compound & space group & functional & field gradient Vzz (Ra) [×10²¹ V/m²] & field gradient's asymmetry (Ra) & field gradient Vzz (Cd) [×10²¹ V/m²] & field gradient's asymmetry (Cd) & field gradient Vzz (O) [×10²¹ V/m²] & field gradient's asymmetry (O) \\
\hline
RaCdOSe & P63mc & r2SCAN+rVV10 & 28.8 & 0.00 & -10.4 & 0.00 & 6.99 & 0.00 \\